Simulation summary

compound, space group, theory, remark, energy of mixing from YFeNi4 and YFePt4 in the P-6m2 structure [meV/atom]
YFeNi2Pt2, Amm2, r2SCAN meta-GGA, doubtful: it includes the strain energy of another functional's geometry, -131.3